crystal & space group & system & method & remark & result \\
\hline
GaAl6BN8 & P-4m2 & -1% biaxial strain in the (001) plane & r²SCAN & - & strain-induced change in total energy 2.256 meV/atom; mean in-plane normal stress in the tension-positive convention -3.484 GPa \\
rhombohedral Sr$_6$CaSn(BO$_3$)$_6$ & R$\bar{3}$ & - & r²SCAN & - & volume per atom 13 Å^3/atom \\
hexagonal Pd$_5$AuIn$_3$ & P6$_3$/mcm & - & r²SCAN & - & mean Bader atomic volume of palladium 17.6 Å^3; mean Bader atomic volume of gold 18.7 Å^3; mean Bader atomic volume of indium 15.5 Å^3 \\
monoclinic TlUCl$_6$ & C2/m & - & r²SCAN+U & - & energy above the convex hull 0.0 meV/atom; density ρ 4.29 g/cc \\
orthorhombic Zn$_5$Ga & Cmmm & - & r²SCAN & - & mean Bader atomic volume of zinc 14.5 Å^3; mean Bader atomic volume of gallium 16.6 Å^3 \\
Na2AuBi & Cmcm & - & r²SCAN+rVV10 & - & first-neighbor distance r(Au–Bi) 2.77 Å; first-neighbor distance r(Na–Bi) 3.17 Å \\
rhombohedral AlGeSe & R$\bar{3}$m & 600 K & r²SCAN+rVV10 & - & frequency ω at which the normalized cumulative κ$_L$ reaches 50% 61 1/cm; frequency ω at which the normalized cumulative κ$_L$ reaches 90% 122 1/cm \\
monoclinic Cs$_3$Pr$_2$PmS$_6$ & C2/m & zirconium replacing promethium & r²SCAN+rVV10 with HSE06 band edges & further charges may be stable & 0–0 transition energy for hole capture starting from charge state 0 2.64 eV; d$_{FC}$ (hole capture, initial charge state 0) 0.32 eV; average phonon energy for hole capture in charge state 0 32 meV; lower bound to the Huang-Rhys S factor for hole capture at a centre in charge state 0 10.1; classical NMP hole-capture barrier (initial charge state 0) 4.18 eV; E$_{em}$ (radiative h⁺ capture, initial charge 0) 2.32 eV \\